We ran r2SCAN+rVV10 with HSE06 band edges on the orthorhombic ZrGe₂(010)/cubic SrS(100) interface (remark: this method failed a lab check: a barrier's change between two metals on one substrate) and found that its Schottky barrier to the conduction band is 0.391 eV and its Schottky barrier to the valence band is 3.03 eV. We ran r2SCAN+rVV10 with HSE06 band edges on the hexagonal Pr(0001)/scheelite-type CaZnF₄(112) interface (remark: this method failed a lab check: a barrier's change between two metals on one substrate; 4f levels left out) and found that its Schottky barrier to the conduction band is 0.43 eV and its Schottky barrier to the valence band is 7.39 eV. We ran r2SCAN+rVV10 with HSE06 band edges on the cubic YPd₃(111)/rhombohedral RbLuO₂(0001) interface (remark: this method failed a lab check: a barrier's change between two metals on one substrate) and found that its Schottky barrier to the conduction band is 4.41 eV and its Schottky barrier to the valence band is 0.757 eV. When the α-Al(111)/cubic BAs(110) interface is calculated with r2SCAN+rVV10 with HSE06 band edges (remark: this method failed a lab check: a barrier's change between two metals on one substrate), the Schottky barrier to the conduction band is 1.32 eV and the Schottky barrier to the valence band is 0.433 eV. When the H-phase Ti₂AlN(0001)/cubic ZnAl₂O₄(111) interface is calculated with r2SCAN+rVV10 with HSE06 band edges (remark: this method failed a lab check: a barrier's change between two metals on one substrate), the Schottky barrier to the conduction band is 1.74 eV and the Schottky barrier to the valence band is 4.30 eV. As measured, Pd on ZnS has a Schottky barrier for electrons of 1.87 eV (300 K, n-type). When the face-centered cubic Pd(111)/hexagonal ZnS(0001)A [4H polytype] interface is calculated with r2SCAN+rVV10 with HSE06 band edges (remark: this method failed a lab check: a barrier's change between two metals on one substrate), the Schottky barrier to the conduction band is 1.99 eV and the Schottky barrier to the valence band is 1.46 eV. When 1L PdSe₂ on a ZrC(100) electrode is calculated with r2SCAN+rVV10 with HSE06 band edges (remark: the sheet didn't stay whole; this method failed a lab check: a barrier's change between two contacts, against spectra), the Schottky barrier to the conduction band is 0.956 eV and the Schottky barrier to the valence band is 1.29 eV. We ran r2SCAN+rVV10 with HSE06 band edges on the hexagonal Tc(10-11)/hexagonal GaN(11-20) interface (remark: this method failed a lab check: a barrier's change between two metals on one substrate) and found that its Schottky barrier to the conduction band is 1.01 eV and its Schottky barrier to the valence band is 2.19 eV. We ran r2SCAN+rVV10 with HSE06 band edges on the Cu3Au-type VIr₃(110)/orthorhombic CaTiO₃(100) interface (remark: this method failed a lab check: a barrier's change between two metals on one substrate) and found that its Schottky barrier to the conduction band is 0.50 eV and its Schottky barrier to the valence band is 3.43 eV. We ran r2SCAN+rVV10 with HSE06 band edges on the tetragonal NbPd₃(112)/orthorhombic GdAlO₃(001) interface (remark: this method failed a lab check: a barrier's change between two metals on one substrate; 4f levels left out) and found that its Schottky barrier to the conduction band is 2.81 eV and its Schottky barrier to the valence band is 4.03 eV. When the trigonal Sb₂Te(0001)/orthorhombic SiS₂(100) interface is calculated with r2SCAN+rVV10 with HSE06 band edges (remark: this method failed a lab check: a barrier's change between two metals on one substrate), the Schottky barrier to the conduction band is 0.95 eV and the Schottky barrier to the valence band is 2.92 eV. When the YCo₂/β-Ga₂O₃(001) interface is calculated with r2SCAN with HSE06 band edges (remark: this method failed its lab check), the Schottky barrier to the conduction band is -0.09 eV and the Schottky barrier to the valence band is 4.28 eV.